DD-RSH-CAM gives Rh on Hf's site in HfO2 (Pca21) (remark: further charges may be stable) an emission width at 300 K (hole capture at charge -2) of 0.77 eV.